First-principles data

compound & symmetry & functional & remark & result \\
\hline
La$_{2}$CoAg & P2$_{1}$/m, no. 11 & r2SCAN+rVV10 & - & conventional cell volume (Z = 2) 198.7 Å³ \\
CrAu$_{4}$ & I4/m, no. 87 & DFT (PBEsol) & not the ground state & cell volume 164.5 Å³; number of formula units Z 2 \\
Cu3Nb2O8 & P-1 & DFT (PBEsol) & not the ground state & unit cell volume (13 atoms) 148.5 Å³ \\
ordered Zr$_{0.25}$Ti$_{0.75}$F$_{2}$ & R3m, no. 160 & PET-MAD-S 1.6+D3(BJ) (machine-learned potential) & - & unit-cell volume (hexagonal axes, 36 atoms) 441.3 Å³ \\
GdZrF$_{7}$ & P2$_{1}$, no. 4 & r2SCAN+rVV10 & - & unit-cell volume 279.4 Å³; number of atoms in the cell 18 \\
PbBrF & P4/nmm & BLYP & it relaxed far from the starting structure & cell volume 245.0 Å³; number of formula units Z 2; volume per atom 40.83 Å³ \\
Ca$_{3}$SnI$_{8}$ & P3m1, no. 156 & rev-vdW-DF2 & - & unit cell volume 483.3 Å³; number of formula units Z 1 \\
Rh3P3I4Cl2 & Cm & HSE06+D3(BJ) & - & cell volume 550.1 Å³; number of formula units Z 2 \\
Pb$_{2}$BiTaO$_{6}$ & P4/mmm, no. 123 & MACE-MPA-0 (machine-learned potential) & - & conventional cell volume (10 atoms) 156.3 Å³ \\
BaSnBi$_{2}$ & Cmcm, no. 63 & DFT (PBEsol) & - & conventional cell volume (Z = 4) 536.9 Å³; volume per atom 33.55 Å³ \\
Mg$_{2}$CoRh$_{5}$B$_{2}$ & P4/mbm, no. 127 & DFT (r2SCAN) & - & volume of the conventional unit cell 251.6 Å³; number of atoms in the cell 20; volume per atom 12.58 Å³ \\
ZrSiC$_{2}$ & P3m1, no. 156 & DFT (PBE) & - & unit cell volume (12 atoms) 161.3 Å³; volume per atom 13.44 Å³ \\
AgCd$_{2}$AlTe$_{4}$ & I-42m, no. 121 & DFT (r2SCAN) & - & unit cell volume (Z = 2) 526.6 Å³; volume per atom 32.91 Å³ \\
Ti5Sn3 & P63/mcm & r2SCAN+rVV10 & - & volume of the conventional unit cell (Z = 2) 300.8 Å³; volume per atom 18.80 Å³ \\
TiTa$_{4}$N$_{5}$ & R-3m, no. 166 & DFT (r2SCAN) & - & unit cell volume (hexagonal axes, Z = 3) 313.8 Å³ \\
Cd3Hg2S3Se2 & R3m & Stillinger-Weber (force field) & - & unit cell volume (hexagonal axes) 783.1 Å³; number of formula units Z 3 \\